PtSi (space group P213)
functional: GGA-PBEsol
volume of the unit cell: 117.6 Å³
number of formula units Z: 4